First-principles data

formula & space group & functional & remark & result \\
\hline
BiVTe4 & P-6m2 & PBE+D3(BJ) & - & cell volume (6 atoms) 162.7 Å³ \\
BaAu2HfSe4 & I222 & PET-OMAD-S (machine-learned potential) & - & unit cell volume (16 atoms) 436.9 Å³ \\
ordered Hf$_{0.5}$Ti$_{0.5}$TaO$_{4}$ & #35 & PET-OMat-S (machine-learned potential) & - & unit cell volume (24 atoms) 288.2 Å³; volume per atom 12.01 Å³ \\
anorpiment (arsenic trisulfide) & #2 & rVV10 & - & conventional cell volume 504.3 Å³; number of atoms in the cell 20; volume per atom 25.22 Å³ \\
B2 plutonium monoselenide & - & SevenNet-l3i5 (machine-learned potential) & - & volume of the conventional unit cell 47.83 Å³; number of formula units Z 1 \\
Hf$_{3}$SnO$_{8}$ & #3 & HSE06 & - & unit-cell volume 145.9 Å³; number of formula units Z 1 \\
Na3Y3NpSe8 & R-3m & r2SCAN+rVV10 & - & unit-cell volume (hexagonal axes) 1208 Å³; number of atoms in the cell 45 \\
ordered Cs$_{0.5}$Rb$_{0.5}$H$_{2}$N & #6 & MACE-MPA-0+D3(BJ) (machine-learned potential) & - & conventional cell volume (8 atoms) 132.8 Å³ \\
Y$_{2}$FeZnC & #123 & optB86b-vdW & - & conventional cell volume 88.46 Å³; number of formula units Z 1; volume per atom 17.69 Å³ \\
Pb$_{2}$SeTe & #31 & r2SCAN+rVV10 & - & cell volume 255.7 Å³; number of formula units Z 2 \\
HfZrTi2S8 & P2 & WC & - & cell volume V (12 atoms) 239.4 Å³ \\
Li$_{7}$Au$_{2}$ & #164 & r2SCAN & - & volume of the unit cell (9 atoms) 140.4 Å³ \\
1T-SnSe2 & P-3m1 & r2SCAN+rVV10 & - & volume of the unit cell (Z = 1) 78.96 Å³; volume per atom 26.32 Å³ \\
In3GaO6 & R3 & PET-OMat-S+D3(BJ) (machine-learned potential) & - & unit-cell volume (hexagonal axes) 365.5 Å³; number of formula units Z 3; volume per atom 12.18 Å³ \\
CaAgAl$_{6}$ & #123 & r2SCAN+SOC & - & volume of the unit cell (8 atoms) 159.0 Å³ \\
InGaAlSb3 & P3m1 & BLYP & - & conventional cell volume 207.9 Å³; number of formula units Z 1; volume per atom 34.65 Å³ \\
CuZr & Cmcm & EAM (force field) & doubtful: it relaxed to a cell whose proportions differ from the given one's by over 8% & unit cell volume 130.4 Å³; number of atoms in the cell 8 \\
NbMnPd$_{6}$ & #123 & PBEsol & - & conventional cell volume (8 atoms) 117.4 Å³; volume per atom 14.67 Å³ \\
beta-BaZrP$_{2}$O$_{8}$ & - & BEEF-vdW & - & volume of the conventional unit cell 187.9 Å³; number of atoms in the cell 12 \\
TiB2 & R-3m & PET-OMat-S (machine-learned potential) & - & unit cell volume (hexagonal axes) 167.6 Å³; number of atoms in the cell 18 \\
PbSnSe$_{2}$ & #123 & PBE & - & unit cell volume 115.4 Å³; number of atoms in the cell 4 \\
CsCuCdS2 & Cmme & r2SCAN & - & unit cell volume 546.3 Å³; number of atoms in the cell 20 \\
In8Bi2AsP3 & Pm & LDA & - & unit-cell volume (14 atoms) 335.3 Å³ \\
BaV$_{2}$(P$_{2}$O$_{7}$)$_{2}$ & #2 & r2SCAN+U & - & volume of the conventional unit cell (Z = 1) 285.8 Å³ \\